Simulation summary

Formula	Symmetry	Theory	Remark	Net magnetic moment [μB/formula unit]
YFe3	R-3m	PBE	-	5.38
Na₂Ba₄C₁₂H₇	P6̄m2	r²SCAN+rVV10	-	0.00
CeRuS₃	Pnma	r2SCAN	-	0.00
KAg2PS4	I-42m	r2SCAN	-	0.00
K2CoF5	Pmmm	r²SCAN+U	-	0.00
GdPt2Ge2	P4/nmm	MS-B86bl	other calculations of this phase find no net moment	7.26
As₃Cu₆Na	P31m	r2SCAN	-	0.00
AgNi₅	P4/mmm	BLYP	another spin order may be lower	2.85
Al₃Ni₂Pa	P6/mmm	r2SCAN	-	0.00
BrCrI₂	Ama2	N12-SX	not the ground state	3.0
Cu₂In₃Y₃	P6̄2m	r²SCAN+rVV10	-	0.00
MnN₅Zr₃	P2/m	r2SCAN	-	0.00
AsMnPW	P3m1	PBE	not the ground state	1.90
CoKO₂	P4/nmm	r2SCAN	the magnetic order is undecided	0.00
ScHfIr8	Amm2	r2SCAN	-	0.00
BaCu₂O₃	Pmma	r²SCAN+rVV10	-	0.00